First-principles data

Q: What does r²SCAN give for yttrium scandium oxide (Y3ScO6) (space group Cmc21)?
A: The B/G is 2.31, the longitudinal wave speed cL is 6.81 km/s, the transverse sound velocity is 3.57 km/s, the mean acoustic wave velocity is 3.99 km/s, the θD is 499 K and the minimum lattice contribution to the thermal conductivity is 1.4 W/(m·K).

Q: What does r²SCAN give for HfAsSe (space group Immm) (remark: metallic, and in good metals electrons carry most of the heat)?
A: The B/G is 1.44, the longitudinal wave speed cL is 4.70 km/s, the transverse sound velocity is 2.82 km/s, the mean acoustic wave velocity is 3.12 km/s, the θD is 341 K and the minimum lattice contribution to the thermal conductivity is 0.78 W/(m·K).

Task: estimate the r²SCAN result for lanthanum tantalum nitride (La4TaN5) (space group I4) (remark: metallic, and in good metals electrons carry most of the heat).
Answer: B/G 1.78, longitudinal wave speed cL 5.20 km/s, transverse sound velocity 2.95 km/s, mean acoustic wave velocity 3.28 km/s, θD 380 K and minimum lattice contribution to the thermal conductivity 0.94 W/(m·K)

Q: What does r²SCAN give for MnPS (space group Pmn21) (remark: metallic, and in good metals electrons carry most of the heat)?
A: The B/G is 1.53, the longitudinal wave speed cL is 5.54 km/s, the transverse sound velocity is 3.27 km/s, the mean acoustic wave velocity is 3.63 km/s, the θD is 416 K and the minimum lattice contribution to the thermal conductivity is 1.0 W/(m·K).

Q: What does r2SCAN+U+rVV10 give for cesium titanium iodide (CsTiI3) (space group C2/c)?
A: The B/G is 2.79, the longitudinal wave speed cL is 2.22 km/s, the transverse sound velocity is 1.09 km/s, the mean acoustic wave velocity is 1.23 km/s, the θD is 107 K and the minimum lattice contribution to the thermal conductivity is 0.21 W/(m·K).

Q: What does r²SCAN give for ScPtIn2 (space group Cmcm) (remark: metallic, and in good metals electrons carry most of the heat)?
A: The B/G is 3.24, the longitudinal wave speed cL is 4.03 km/s, the transverse sound velocity is 1.89 km/s, the mean acoustic wave velocity is 2.12 km/s, the θD is 230 K and the minimum lattice contribution to the thermal conductivity is 0.58 W/(m·K).

Task: estimate the r2SCAN+rVV10 result for silver tin telluride (AgSn2Te4) (space group R-3m) (remark: metallic, and in good metals electrons carry most of the heat).
Answer: B/G 2.13, longitudinal wave speed cL 2.95 km/s, transverse sound velocity 1.58 km/s, mean acoustic wave velocity 1.77 km/s, θD 170 K and minimum lattice contribution to the thermal conductivity 0.36 W/(m·K)

Q: What does r²SCAN give for Nb4Rh5In intermetallic (space group P4/mmm) (remark: metallic, and in good metals electrons carry most of the heat)?
A: The B/G is 2.64, the longitudinal wave speed cL is 5.62 km/s, the transverse sound velocity is 2.82 km/s, the mean acoustic wave velocity is 3.16 km/s, the θD is 375 K and the minimum lattice contribution to the thermal conductivity is 0.99 W/(m·K).